When an Al-for-Mg substitution (Al_Mg) (site 2 of 2) in ordered Mg₀.₆₂₅Zn₀.₃₇₅O in I4/mmm, No. 139 (1/10 substitution) is calculated with PBEsol+SOC (remark: doubtful), the total spin magnetic moment of the cell is 0.214 μ_B and the largest atomic spin magnetic moment is 0.046 μ_B. We ran DFT (PBEsol) on a neutral Co-on-Sn antisite defect (Co_Sn) in CoPt₆Sn in P4/mmm, No. 123 (32-atom supercell) (remark: doubtful) and found that its total spin magnetic moment of the cell is 3.149 μ_B.